First-principles data

At the PBE0 level, greenockite (cadmium sulfide) shows a volume of the unit cell of 101.8 Å³ and a number of atoms in the cell of 4.
According to r2SCAN+U, V(OH)Br (space group I41md) has a volume of the unit cell of 491.5 Å³ and a number of atoms in the cell of 32.
According to r2SCAN, BaCaCu (space group I4mm) has a volume of the unit cell (Z = 2) of 203.5 Å³ and a volume per atom of 33.91 Å³.
At the PBE level, Cs2ZnGe3Se8 (space group P212121) shows a volume of the unit cell of 1912 Å³ and a number of atoms in the cell of 56.
According to BEEF-vdW, As3Se2 (space group R-3m) has a volume of the unit cell (hexagonal axes, Z = 3) of 360.3 Å³.
At the PET-OMat-S (machine-learned potential) level, WNi3In2 (space group P4/mmm) shows a volume of the unit cell (6 atoms) of 88.43 Å³.
According to PBE, PdAsSe (space group P2_13) has a volume of the unit cell of 235.9 Å³, a number of atoms in the cell of 12 and a volume per atom of 19.66 Å³.
At the AM05 level, TiNiCo2 (space group P4/mmm) shows a volume of the unit cell (4 atoms) of 44.39 Å³.
At the r2SCAN level, lithium monoboride (space group P6_3/mmc) shows a volume of the unit cell of 43.20 Å³ and a number of formula units Z of 2.
According to PBE, AuIrF7 (space group Imma) has a volume of the unit cell of 743.0 Å³, a number of atoms in the cell of 36 and a volume per atom of 20.64 Å³.
At the MS0 level, TiPdAu (space group I4mm) shows a volume of the unit cell (Z = 2) of 94.05 Å³.
According to PBE, simple cubic antimony has a volume of the unit cell (1 atom) of 30.10 Å³.
At the PBE level, double perovskite lanthanum magnesium titanate shows a volume of the unit cell of 250.0 Å³ and a number of formula units Z of 2.
According to PBEsol, CsCl (space group P63/mmc) has a volume of the unit cell (Z = 2) of 202.2 Å³ and a volume per atom of 50.54 Å³.
According to r2SCAN, Li3Hf3N5 (space group R3m) has a volume of the unit cell (hexagonal axes, 33 atoms) of 367.6 Å³.
At the SOGGA level, NbCu2Al (space group P6_3/mmc) shows a volume of the unit cell of 111.4 Å³ and a number of formula units Z of 2.
At the LDA level, YScGa2N4 (space group Cm) shows a volume of the unit cell of 178.6 Å³ and a number of formula units Z of 2.
According to HSE06, thorium nitride fluoride (space group R-3m) has a volume of the unit cell (hexagonal axes, Z = 6) of 280.9 Å³.
According to PBEsol, Ti4Cr2AlSn (space group P-4m2) has a volume of the unit cell (8 atoms) of 124.6 Å³.
At the r2SCAN level, NbAu2Ag (space group P4/mmm) shows a volume of the unit cell (4 atoms) of 69.58 Å³.
At the LDA level, CuSc4AlTe8 (space group P-42m) shows a volume of the unit cell (Z = 1) of 446.5 Å³.
According to r2SCAN+U, nickel stannate (space group R3c) has a volume of the unit cell (hexagonal axes, Z = 6) of 330.9 Å³.
At the LDA level, TiPdGe (space group F-43m) shows a volume of the unit cell (12 atoms) of 198.3 Å³.
At the r2SCAN level, LaCoN3 (space group P2_1/c) shows a volume of the unit cell of 304.4 Å³, a number of atoms in the cell of 20 and a volume per atom of 15.22 Å³.
According to PET-MAD-S 1.6 (machine-learned potential), Ba4Ca5Se3Te6 (space group C2) has a volume of the unit cell of 1263 Å³, a number of formula units Z of 2 and a volume per atom of 35.09 Å³.
At the PBEsol level, Ta3VAu2 (space group P1) shows a volume of the unit cell (Z = 1) of 99.34 Å³ and a volume per atom of 16.56 Å³.
According to PBEsol, MgHg2Cd3S3Te3 (space group P31m) has a volume of the unit cell of 350.0 Å³ and a number of formula units Z of 1.
At the r2SCAN level, Na3CaCuMo3O12 (space group Ia-3) shows a volume of the unit cell of 2200 Å³, a number of formula units Z of 8 and a volume per atom of 13.75 Å³.
At the PBE level, CsYF4 (space group R-3m) shows a volume of the unit cell (hexagonal axes) of 342.0 Å³, a number of formula units Z of 3 and a volume per atom of 19.00 Å³.
According to AM05, HfZr2In (space group P4/mmm) has a volume of the unit cell (4 atoms) of 85.75 Å³ and a volume per atom of 21.44 Å³.
According to r2SCAN+rVV10, Rh3SbTe5 (space group P2/m) has a volume of the unit cell of 423.7 Å³ and a number of atoms in the cell of 18.
At the PET-OMat-S (machine-learned potential) level, MgTe (space group F-43m) shows a volume of the unit cell of 276.3 Å³ and a number of formula units Z of 4.